Simulation summary

crystal, symmetry, theory, result
Rb5ThO5, C2/m, r²SCAN, 2p orbital population per O atom (occupied states) 5.0; E_F-referenced center of mass of the occupied O 2p partial DOS -1.15 eV
SrIrTeO6, P-31c, r²SCAN, 5d orbital population per Ir atom (occupied states) 6.6; Ir 5d-band center vs. VBM (occupied states) -3.35 eV; 5s orbital population per Te atom (occupied states) 0.8; Te 5s-band center vs. VBM (occupied states) -10.50 eV; 5p orbital population per Te atom (occupied states) 1.3; Te 5p-band center vs. VBM (occupied states) -6.80 eV
Sr3CaH4Br4, P4mm, r2SCAN+rVV10, 1s orbital population per H atom (occupied states) 1.7; H 1s-band center vs. VBM (occupied states) -0.84 eV; 4p orbital population per Br atom (occupied states) 5.8; Br 4p-band center vs. VBM (occupied states) -2.12 eV
La2Y3Se4, Immm, r2SCAN+rVV10, 5d orbital population per La atom (occupied states) 2.2; E_F-referenced center of mass of the occupied La 5d partial DOS -2.23 eV; 4f orbital population per La atom (occupied states) 0.2; E_F-referenced center of mass of the occupied La 4f partial DOS -2.03 eV; 4d orbital population per Y atom (occupied states) 2.1; 4p orbital population per Se atom (occupied states) 4.5